With r2SCAN meta-GGA, we obtain for AlVMn₂ in P4/mmm, no. 123 an interband ε2 (0.5 eV) of 12, an interband ε2 (0.75 eV) of 16, an interband ε2 (1 eV) of 25, an interband ε2 (1.25 eV) of 22, an interband ε2 (1.5 eV) of 20 and an interband ε2 (2 eV) of 16. Calculations on YbRu2P2 in I4/mmm with r2SCAN meta-GGA yield a volume of 15.6 Å³ per atom. Calculations on Sr2Pt4Al3Si in P-4m2 with r2SCAN meta-GGA yield a width of hyperbolic range of 0.00 eV and a mean interband ε2 from 800 to 2500 nm of 36. Calculations on PuAl₂Sr₃O₉ in P3̄m1, no. 164 with r2SCAN shifted to the HSE06 gap yield a calculated onset above band gap of 0.19 eV, an onset of direct absorption at 10 per μm of 3.52 eV, a direct absorption at 589 nm of 0.00 per μm and an efficiency of an ideal solar cell 0.5 μm thick by direct absorption of 11.3 %.